Simulation summary

trigonal Mn₂CrO₆ (P3̄1m, trigonal); DFT (r2SCAN) (remark: the magnetic order is undecided); site magnetic moment (max.): 2.34 Bohr magnetons; Js: 0.00 T; abs(P(EF)): 0.0 %